Compound; Space group; Theory; Remark; Result
Cs2AgScCl6; Fm-3m; HSE06+D3; -; net magnetic moment 0.00 μB per formula unit
Rb2MgSiS4; I-42d; r2SCAN+rVV10; -; net moment per formula unit 0.00 μB
SrN2; Immm; r²SCAN; -; net moment per formula unit 0.00 μB
VW3S4Te4; P3m1; rMS-RPBEl; another spin order may be lower; net moment 1.02 μB per formula unit
PbAsO3Cl; P-3; HSE06+D3; -; net moment 0.00 μB per formula unit
HfSn2Se4; R-3m; r2SCAN+rVV10; -; net magnetic moment 0.00 μB/formula unit
Cu4SiS4; Pnma; r²SCAN; -; magnetic moment 0.00 μB per formula unit
Mn2IrCo; C2/m; LDA (VWN); "not the ground state; doubtful"; total magnetic moment per formula unit 0.00 μB
Li4MnPtO6; C2; r2SCAN+U; -; total spin moment per formula unit 3.0 μB
TiBiSc2O6; R3; GGA-PBE; another spin order may be lower; net magnetic moment 1.02 μB/formula unit
CsIClF; R3m; r²SCAN; -; total spin moment 0.00 μB per formula unit
CrMo2N6H6; P63/mcm; r2SCAN+rVV10; -; total magnetic moment per formula unit 0.00 μB